Simulation summary

[r²SCAN+U] NiTiTaO6 (space group P42nm): basal-plane hole effective mass = 1.8 m0, c-axis hole mass mh,c = 2.3 m0
[DFT-r2SCAN] orthorhombic HfCrCuS4 (space group Imma, orthorhombic), absolute temperature 300 K: κL = 6.8 W/m·K, isotopically pure lattice thermal conductivity = 6.8 W/m·K, lattice thermal conductivity at a grain size of 100 nm = 3.2 W/m·K, lattice thermal diffusivity = 3.4 mm²/s, CV = 2.00 MJ/(m³ K), heat-capacity-weighted mean anharmonic linewidth relative to frequency (%) = 1.8